K<sub>2</sub>CdGeO<sub>4</sub> (I-42m, #121); DFT-r2SCAN; calculated VBM–CBM gap 2.3 eV
YCuIn<sub>2</sub> (Cmcm, #63); r2SCAN+rVV10; calculated VBM–CBM gap 0.0 eV